Ni5Mn2As3 (Cmc21) by r²SCAN -> magnetization 0.65 T, electron spin polarisation at εF -2 %
Pt3Pd4Ni2 (C2/m) by r²SCAN -> magnetization 0.39 T, electron spin polarisation at εF -32 %
Pt12RhNi3 (P4/mmm) by r²SCAN -> magnetization 0.37 T, electron spin polarisation at εF -36 %
InSr6Ba3 (P21/m) by r²SCAN -> magnetization 0.001 T, electron spin polarisation at εF -34 %
PdCa2Na3O6 (C2/m) by r²SCAN -> magnetization 0.078 T, electron spin polarisation at εF -99 %
TaTi2Ba3O9 (P-3m1) by r2SCAN+U -> magnetization 0.059 T, electron spin polarisation at εF 100 %
Ca7Ba5 (Pmm2) by r²SCAN -> magnetization 0.002 T, electron spin polarisation at εF 7 %
Cr2(CN2)3 (R-3c) by r²SCAN -> magnetization 0.57 T
Mo2EuRbO8 (P4/nnc) by r²SCAN -> magnetization 0.37 T
Tl3Mn2Br8 (C2/m) by r2SCAN+U+rVV10 -> magnetization 0.24 T, electron spin polarisation at εF 100 %
KCa(CO3)2 (C2/c) by r²SCAN -> magnetization 0.085 T, electron spin polarisation at εF -100 %
AgPd3Fe2 (P4/mmm) by r²SCAN -> magnetization 0.97 T, electron spin polarisation at εF -66 %
K3AmP2O8 (P21/m) by r²SCAN -> magnetization 0.35 T
BiAlLa6 (P4/mmm) by r²SCAN -> magnetization 0.011 T, electron spin polarisation at εF -2 %
NpCrAgO6 (P-31c) by r²SCAN -> magnetization 0.21 T, electron spin polarisation at εF 100 %
EuYSi4N7 (P63mc) by r²SCAN -> magnetization 0.53 T